DFT results

Compound	Symmetry	Theory	Calculated lowest direct bandgap [eV]
Ca2MgNP	P4/mmm	revPBE0	1.037
BaZnSi2N4	I-4	vdW-DF	0.953